DFT results

r2SCAN predicts that Cu2 S3 Se1 Si1 Zn1 (space group Cm) has a percentage change in lattice constant a for a volume change of 1% of 0.32, a percent change in lattice parameter b per 1% change in volume of 0.34 and a Δc/c0 in percent at a ΔV/V0 of 1% of 0.33. r2SCAN+U gives Mg14 Ni1 O16 Zn1 (space group Pmmm) a percentage change in lattice constant a for a volume change of 1% of 0.33, a percent change in lattice parameter b per 1% change in volume of 0.33 and a Δc/c0 in percent at a ΔV/V0 of 1% of 0.34. r2SCAN+rVV10 gives Bi3 In5 (space group I4/mcm) a percentage change in lattice constant a for a volume change of 1% of 0.27 and a Δc/c0 in percent at a ΔV/V0 of 1% of 0.45. r2SCAN predicts that Ti3IrO (space group I4/mcm) (remark: In frozen waves, with the same functional and other k-points, the mode nearest to the one at 3 cm⁻¹ lies at 26i, so that frequency is doubtful) has a percentage change in lattice constant a for a volume change of 1% of 0.34 and a Δc/c0 in percent at a ΔV/V0 of 1% of 0.32. r2SCAN gives Be12 Cr1 (space group I4/mmm) a percentage change in lattice constant a for a volume change of 1% of 0.34 and a Δc/c0 in percent at a ΔV/V0 of 1% of 0.32. r2SCAN+rVV10 predicts that Br4 O1 Rb6 (space group R-3c) has a percentage change in lattice constant a for a volume change of 1% of 0.39 and a Δc/c0 in percent at a ΔV/V0 of 1% of 0.21.